| compound | symmetry | functional | remark | electronic heat conductivity λ_e at 300 K by the Wiedemann–Franz–Lorenz law [W/(m K)] | ratio of bulk modulus to shear modulus | v_l [km/s] | speed of sound (transverse waves) [km/s] | mean sound velocity v_m [km/s] | Debye temperature (Θ_D) [K] | minimum phonon thermal conductivity [W/(m K)] |
|---|---|---|---|---|---|---|---|---|---|---|
| WRu3 | Pmm2, no. 25 | r2SCAN meta-GGA | metallic, and in good metals electrons carry most of the heat | 44 | 1.89 | 6.27 | 3.49 | 3.89 | 480 | 1.3 |
| LaY2Al9 | R-3m, no. 166 | r2SCAN meta-GGA | metallic, and in good metals electrons carry most of the heat | 22 | 1.76 | 6.08 | 3.45 | 3.84 | 421 | 0.98 |